{"compound": "defect-spinel Al₂S₃", "system": "H interstitial", "method": "r2SCAN with HSE06 band edges", "(+/-) CTL above the VBM [eV]": 2.08, "(+/-) CTL below the CBM [eV]": 0.51}
{"compound": "Ca₂Ag₄Al₅", "space_group": "Fmmm", "method": "r²SCAN", "volume-normalized absorption cross section of a small nanosphere in water (400–700 nm) [μm²/μm³]": 17, "volume-normalized absorption cross section of a small nanosphere in water (700–1350 nm) [μm²/μm³]": 4.9}
{"compound": "Ag₂MoCl₆", "space_group": "P1̄", "method": "r2SCAN+U+rVV10", "energy above the hull (EAH) [meV atom⁻¹]": 31, "D_calc [g/cm³]": 4.21}
{"compound": "K2NpSbSe4", "space_group": "P2/m", "method": "r2SCAN+rVV10", "site-resolved magnetic moment (Np) [μ_B]": 3.74}
{"compound": "MnAlW₂O₈", "space_group": "P1̄", "method": "r2SCAN+U", "mean Bader atomic volume of manganese [Å^3]": 9.3, "mean Bader atomic volume of aluminum [Å^3]": 3.4, "mean Bader atomic volume of tungsten [Å^3]": 9.3, "mean Bader atomic volume of oxygen [Å^3]": 12.2}
{"compound": "SrZnMnF₆", "space_group": "P312", "method": "r2SCAN+U", "Weiss constant θ [K]": 0.75}
{"compound": "V5Zn", "space_group": "C2/m", "method": "r²SCAN", "Re(ε) at 633 nm": -2.2, "ε2 at 633 nm": 26}
{"compound": "zircon-type ScAsO₄", "system": "Pm at the Sc position, in the growth that favours it most", "method": "r2SCAN with HSE06 band edges", "remark": "further charges may be stable", "defect formation energy E^f for a mid-gap Fermi level [eV]": 0.78}
{"compound": "Fe₂Rh₅Cu", "space_group": "I4/mmm", "method": "MACE-MPA-0 (machine-learned potential)", "elastic-constant Debye temperature TD [K]": 426.7}
{"compound": "Ac₂MgVO₆", "space_group": "R3̄", "method": "r2SCAN+U", "mean Bader atomic volume of magnesium [Å^3]": 4.3, "mean Bader atomic volume of actinium [Å^3]": 19.8, "mean Bader atomic volume of vanadium [Å^3]": 6.6, "mean Bader atomic volume of oxygen [Å^3]": 12.3}
{"compound": "Na2FeTeO6", "space_group": "R3", "method": "r2SCAN+U", "3d-projected electron count per Fe site in the occupied bands": 5.6, "centre of gravity of the occupied Fe 3d states with respect to the top of the valence band [eV]": -5.79, "5s-projected electron count per Te site in the occupied bands": 0.7, "centre of gravity of the occupied Te 5s states with respect to the top of the valence band [eV]": -9.56, "5p-projected electron count per Te site in the occupied bands": 1.2, "centre of gravity of the occupied Te 5p states with respect to the top of the valence band [eV]": -5.46}
{"compound": "ScNiRh₂B₂", "space_group": "Cccm", "method": "r2SCAN-L", "calculated band gap [eV]": 0.00}
{"compound": "Ba₈Bi₄O₁₇", "space_group": "P1", "method": "r²SCAN", "electronic contribution to the dielectric constant": 4.78, "ionic contribution to the dielectric constant": 20.3, "n": 2.19, "n_max − n_min": 0.124, "sub-gap reflectivity R": 0.138, "optical polarizability [Å³ per formula unit]": 70.6}
{"compound": "SrLa₃In₄", "space_group": "P4/mmm", "method": "r²SCAN", "Sr 4d partial density of states at the Fermi level per eV per Sr atom": 0.42, "La 5d partial density of states at the Fermi level per eV per La atom": 0.93, "La 4f partial density of states at the Fermi level per eV per La atom": 0.072, "In 5s partial density of states at the Fermi level per eV per In atom": 0.021, "In 5p partial density of states at the Fermi level per eV per In atom": 0.34}
{"compound": "amorphous Cu-La-Mg (23 at.% La and 13 at.% Mg, balance Cu)", "method": "r²SCAN", "remark": "a learned potential made the glass", "material density [g/cm³]": 6.70}
{"compound": "CaLa₂Cu", "space_group": "P4mm", "method": "r²SCAN", "DOS at EF [per eV per atom]": 1.04}